First-principles data

Compound  Symmetry  Functional  Remark  Energy of mixing ΔE_mix (reference states: Ag2HgSnSe2Te2 and Ag2HgSnS2Te2, both in space group Fmm2) [meV/atom]
Ag4Hg2Sn2Se3STe4  Cm  vdW-DF-cx  doubtful: it includes the strain energy of another functional's geometry  -0.785